{"formula": "Na3IrCl7", "sg": "Cm", "xc": "r2SCAN+rVV10", "electron effective mass along the b axis [m_e]": 5.7, "CB effective mass m_e* at 13° from the a* direction [m_e]": 6.6, "m_e* at 13° from c [m_e]": 21}